Calculated properties

crystal	symmetry	system	theory	Seebeck coefficient S at T = 600 K and doping concentration 1e+18 cm⁻³ [uV/K]	Seebeck coefficient S at T = 600 K and doping concentration 1e+19 cm⁻³ [uV/K]	Seebeck coefficient S at T = 600 K and doping concentration 1e+20 cm⁻³ [uV/K]	Seebeck coefficient S at T = 600 K and doping concentration 1e+21 cm⁻³ [uV/K]
Mg2Al2Te2Se3	P-3m1	holes in the valence band	r2SCAN+SOC	621	425	245	112